Simulation summary

We ran r2SCAN on Ba2GaIrO6 in Fm-3m and found that its magnetic ordering (Curie) temperature is 160 K, its magnetic ordering temperature in the mean-field approximation is 231 K, its Curie-Weiss temperature θ<sub>CW</sub> is 231 K and its spin wave (SW) bandwidth W<sub>SW</sub> is 105 meV.

We ran r2SCAN on the a-HfSiO<sub>4</sub>/largely disordered Ba<sub>3</sub>Y interface, with 2 interfacial O atoms per nm² (remark: a learned potential made the glass; this method failed its lab check) and found that its eWF is 3.377 eV.

When Sr<sub>2</sub>AgWO<sub>6</sub> in No. 12 is calculated with r2SCAN, the magnitude of the Ag spin magnetic moment with spin-orbit coupling is 0.41 μ_B.

When CsMnIO6 in P312 is calculated with r2SCAN, the main component V<sub>zz</sub> of the EFG tensor at Cs is -17.1 ×10²¹ V/m², the η<sub>Q</sub>(Cs) is 0.00, the magnitude of the Cs quadrupole coupling constant is 1.42 MHz, the highest ν<sub>NQR</sub>(Cs) is 0.305 MHz, the main component V<sub>zz</sub> of the EFG tensor at Mn is 1.40 ×10²¹ V/m² and the η<sub>Q</sub>(Mn) is 0.00.

When Dy<sub>2</sub>Be<sub>2</sub>GeO<sub>7</sub> in No. 113 (at 300 K) is calculated with r2SCAN, the ω at 50% κ<sub>ph</sub> accumulation is 51 cm-1 and the ω at 90% κ<sub>ph</sub> accumulation is 142 cm-1.

When LaCo<sub>2</sub>In<sub>2</sub>B in No. 123 is calculated with HSE06 (remark: doubtful), the V/N is 17.8 A^3/atom.

When orthorhombic cesium lead tribromide in No. 62 (+1.2% uniaxial strain along [100]) is calculated with PBEsol (remark: without LO-TO splitting), the highest-frequency Γ mode without LO–TO splitting is 145 cm-1.

We ran r2SCAN on Zr<sub>6</sub>Co<sub>5</sub>Ru in No. 65 and found that its N(E<sub>F</sub>) is 0.54 per eV per atom.